DFT results

Ga2CuAsS2 (space group I-4m2), Nd substitutional on Cu, defect formation energy minimized over growth conditions | r2SCAN with HSE06 band edges (remark: further charges may be stable) | formation energy with Fermi level in mid gap: 2.39 eV
monoclinic ZrO2 (space group P21/c), F interstitial defect next to a N substitutional on O | DFT-HSE06 (remark: N_O–F_i can rearrange into a lower defect) | metastable transition level above valence band (+2/+1): 3.06 eV | metastable transition level below conduction band (+2/+1): 2.15 eV | metastable transition level above valence band (-1/-2): 2.03 eV | metastable transition level below conduction band (-1/-2): 3.17 eV
Al2MgSi2 (space group P-3m1) | DFT-r2SCAN | elastic constant (C11): 151 GPa | elastic constant (C12): 53.8 GPa | elastic constant (C13): 31.6 GPa | elastic constant (C33): 108 GPa | elastic constant (C44): 29.6 GPa | elastic constant (C14): 4.0 GPa
NaAlSiO4 (space group Pca21), F on O's site, site 4a at -0.01 0.62 0.71 | r2SCAN with HSE06 band edges (remark: further charges may be stable) | zero phonon line (hole capture at charge -1): 4.97 eV | relaxation energy (hole capture at charge -1): 2.69 eV | mean phonon energy (hole capture at charge -1): 57 meV | classical barrier to nonradiative capture (hole capture at charge -1): 0.48 eV | emission peak if radiative (hole capture at charge -1): 2.28 eV | emission width at 300 K (hole capture at charge -1): 1.03 eV
CsS3 (space group P-1), hole carriers | HSE06 with spin–orbit coupling | Seebeck coefficient at 600 K (doping 1e+18 per cm³): 686 μV/K | Seebeck coefficient at 600 K (doping 1e+19 per cm³): 487 μV/K | Seebeck coefficient at 600 K (doping 1e+20 per cm³): 289 μV/K | Seebeck coefficient at 600 K (doping 1e+21 per cm³): 93 μV/K
ZnInGaSe3S (space group P1) | r2SCAN+rVV10 | bulk over shear modulus: 1.84 | longitudinal sound speed: 3.85 km/s | transverse sound speed: 2.16 km/s | mean sound speed: 2.41 km/s | Debye temperature: 246 K | minimum lattice thermal conductivity: 0.54 W/(m K)
Nb2Tl4S11 (space group P-1) | r2SCAN+rVV10 shifted to the HSE06 gap | theoretical onset above band gap: 0.08 eV | onset of direct absorption at 10 per μm: 2.27 eV | direct absorption at 589 nm: 3.7 per μm | efficiency of an ideal solar cell 0.5 μm thick by direct absorption: 23.3 %
C16H17NO4 (space group P21) | r2SCAN with spin–orbit coupling | valence spin splitting: 0.00 meV | conduction spin splitting: 0.00 meV
FeHoSi (space group P4/nmm) | DFT-r2SCAN | interband ε2 (0.5 eV): 34 | interband ε2 (0.75 eV): 38 | interband ε2 (1 eV): 33 | interband ε2 (1.25 eV): 23 | interband ε2 (1.5 eV): 19 | interband ε2 (2 eV): 14
AuVNb6 (space group Cmmm) | DFT-r2SCAN | nearest neighbours (Nb–V): 2.71 Å | nearest neighbours (Nb–Nb): 2.79 Å | nearest neighbours (Nb–Au): 2.86 Å
Fe6CrGe (space group Pm-3) | DFT-r2SCAN | formation energy: 0.06 eV per atom
Ir2RuCsO6 (space group Cmcm) | DFT-r2SCAN | volume: 17.3 Å³ per atom
Co7FeNb8Si8 (space group Fmm2), two dopants in close proximity | DFT-HSE06 | theoretical widest gap near the Fermi level: 1.244 eV | theoretical gap between filled and empty levels: 0.000 eV
Mg2Ni2Al (space group C2/c) | DFT-r2SCAN | electrons per atom (filled shells, Ni 3d): 9.0 | band centre from the Fermi level (filled shells, Ni 3d): -1.85 eV | electrons per atom (filled shells, Al 3p): 3.0 | band centre from the Fermi level (filled shells, Al 3p): -3.28 eV
Pb3S2Se (space group I4/mmm), under 1 GPa | SCAN+rVV10 | theoretical band gap: 0.43 eV
Al4Co5Si (space group P4/mmm) | PET-OMat-S (machine-learned potential) (remark: without LO-TO splitting) | highest zone-center phonon frequency: 391 cm⁻¹
SrCa3Hf4O12 (space group Pm) | DFT-r2SCAN | powder d: 0.20 pm/V | largest d with pump and harmonic polarised alike: 0.40 pm/V | Miller ratio: 0.007 pm/V
PaAgBa2S5 (space group Cmc21) | r2SCAN+rVV10 | mean Bader charge (Ag): 0.33 e | mean Bader charge (Ba): 1.48 e | mean Bader charge (Pa): 2.30 e | mean Bader charge (S): -1.12 e
Al2GaIn5O12 (space group P1) | DFT-PBEsol | theoretical band gap: 1.82 eV
BeZn3S4 (space group I-42m) | r2SCAN+rVV10 | volume: 18.0 Å³ per atom
BaPoO3 (space group Pnma) | DFT-r2SCAN | formation energy: -1.96 eV per atom
cubic BaMoO3(100) on tetragonal Ti5Te4(110) | r2SCAN+rVV10 | work of separation: 1.37 J/m² | shortest distance across: 1.90 Å | contact potential: -0.421 eV
MgAgAsO4 (space group I-4), antisite Ag on the Mg sublattice | DD-RSH-CAM (remark: further charges may be stable) | transition level above valence band (0/-1): 3.13 eV | transition level below conduction band (0/-1): 3.04 eV
Ru3FeV (space group P-1) | DFT-r2SCAN | volume: 13.2 Å³ per atom
Ga4PtSc (space group Cmcm) | DFT-r2SCAN | elastic constant (C11): 151 GPa | elastic constant (C12): 68.6 GPa | elastic constant (C13): 97.9 GPa | elastic constant (C22): 232 GPa | elastic constant (C23): 71.6 GPa | elastic constant (C33): 124 GPa
Ca2MgPt2Al3 (space group Cm) | DFT-r2SCAN | field gradient Vzz (Mg): 1.85 ×10²¹ V/m² | field gradient's asymmetry (Mg): 0.30 | quadrupole coupling size (Mg): 8.88 MHz | highest NQR line (Mg): 2.62 MHz
langasite-type ZrGa5La3O14 | r2SCAN, for one domain at 0 K | size of the longitudinal piezoelectric coefficient d along c: 0.0 pC/N
NpEuO4 (space group R-3m) | r2SCAN+U | states at the Fermi level per eV per atom of its element (Eu 5d): 0.005 | states at the Fermi level per eV per atom of its element (Eu 4f): 0.89 | states at the Fermi level per eV per atom of its element (Np 6d): 0.002 | states at the Fermi level per eV per atom of its element (Np 5f): 0.15 | states at the Fermi level per eV per atom of its element (O 2p): 0.048
AuBiPb3S5 (space group Cm) | HSE06 with spin-orbit coupling | band gap with spin-orbit coupling in HSE06: 0.76 eV | spin splitting at the valence edge in HSE06: 20 meV | linear coefficient of the valence edge's spin splitting in HSE06: 0.47 eV Å | share of Rashba's pattern in the valence edge's spins in HSE06: 87 % | share of the valence edge's spins on one axis in HSE06: 71 % | overall share of the valence edge's spins on one axis in HSE06: 71 %
CsDyZnS3 (space group Cmcm) | r2SCAN+rVV10 (remark: 4f levels left out) | energy above hull: 0.0 meV/atom | density: 4.75 g/cm³
Li4SrN2 (space group I41/amd) | DFT-r2SCAN | strongest infrared line: 346 cm-1 | strongest infrared line's intensity: 1198 km/mol | total infrared intensity: 4309 km/mol | highest polar longitudinal frequency: 754 cm-1
Hf4AuAlC2 (space group P-6m2) | DFT-r2SCAN | interband ε2 (0.5 eV): 34 | interband ε2 (0.75 eV): 31 | interband ε2 (1 eV): 33 | interband ε2 (1.25 eV): 18 | interband ε2 (1.5 eV): 19 | interband ε2 (2 eV): 11